Simulation summary

fluorite-type PtAl2 in Fm-3m, +1.5% biaxial strain in the (110) plane by DFT (PBEsol) → density of states within about 0.2 eV of the Fermi level 0.395 states/eV per atom, mean Fermi velocity 9.800 10⁵ m/s, Drude plasma energy (mean over directions) 7.963 eV, resistivity times mean free path, ρλ (mean over directions) 8.182 10⁻¹⁶ Ω m², mean in-plane stress, positive in tension 2.337 GPa
orthorhombic Sc3V3Bi2 in Amm2, No. 38, under an applied pressure of 2 GPa by rSCAN (remark: doubtful) → density of states within about 0.2 eV of the Fermi level 1.060 states/eV per atom
ZrTaAl2 in P4/mmm by DFT (PBEsol) → density of states within about 0.2 eV of the Fermi level 0.557 states/eV per atom, shear modulus (Hill average) 64.92 GPa, Young's modulus (Hill average) 168.1 GPa, elastic constant C11 251.2 GPa, elastic constant C12 62.54 GPa, elastic constant C13 103.9 GPa
tetragonal CaCu2 in I4/mmm, No. 139 by DFT (PBEsol) → density of states within about 0.2 eV of the Fermi level 0.428 states/eV per atom, mean Fermi velocity 5.623 10⁵ m/s, shear modulus (Hill average) 27.32 GPa, Young's modulus (Hill average) 71.60 GPa, elastic constant C11 85.28 GPa, elastic constant C12 65.73 GPa
B2 NiGa in Pm-3m, No. 221 by SCAN → density of states within about 0.2 eV of the Fermi level 0.412 states/eV per atom, mean Fermi velocity 7.203 10⁵ m/s
B2 MgAg, +2.4% equibiaxial strain in (110) by DFT (PBE) → density of states within about 0.2 eV of the Fermi level 0.291 states/eV per atom, mean Fermi velocity 12.62 10⁵ m/s, Drude plasma energy (mean over directions) 8.332 eV, resistivity times mean free path, ρλ (mean over directions) 9.402 10⁻¹⁶ Ω m², mean in-plane stress, positive in tension 2.713 GPa
tetragonal Ti2ZrC3 in I4/mmm, No. 139 by DFT (PBEsol) → density of states within about 0.2 eV of the Fermi level 0.141 states/eV per atom, shear modulus (Hill average) 175.0 GPa, Young's modulus (Hill average) 424.6 GPa, elastic constant C11 476.5 GPa, elastic constant C12 147.3 GPa, elastic constant C13 111.9 GPa
CrB-type niobium monoboride in Cmcm, No. 63, +1% uniaxial strain parallel to [010] by DFT (PBEsol) → density of states within about 0.2 eV of the Fermi level 0.243 states/eV per atom, mean Fermi velocity 5.913 10⁵ m/s, Drude plasma energy (mean over directions) 4.880 eV, resistivity times mean free path, ρλ (mean over directions) 13.75 10⁻¹⁶ Ω m², energy relative to the unstrained cell 1.707 meV/atom, uniaxial stress, positive in tension 4.802 GPa
tetragonal BaSi4 in I4/mmm, No. 139 by DFT (PBEsol) (remark: doubtful) → density of states within about 0.2 eV of the Fermi level 0.379 states/eV per atom
PtAgCu2 in I-4m2 by DFT (PBEsol) → density of states within about 0.2 eV of the Fermi level 0.349 states/eV per atom, mean Fermi velocity 7.781 10⁵ m/s, shear modulus (Hill average) 36.09 GPa, Young's modulus (Hill average) 101.4 GPa, elastic constant C11 194.5 GPa, elastic constant C12 179.1 GPa
α-tin in Fd-3m, No. 227, -0.5% equibiaxial strain in (001) by DFT (r2SCAN) → density of states within about 0.2 eV of the Fermi level 0.029 states/eV per atom, energy relative to the unstrained cell 0.382 meV/atom, mean in-plane stress, positive in tension -0.342 GPa
tetragonal Hf2Cd in I4/mmm, No. 139, cell parameters taken from Hf2Cu by DFT (PBE) → density of states within about 0.2 eV of the Fermi level 0.741 states/eV per atom, mean Fermi velocity 4.112 10⁵ m/s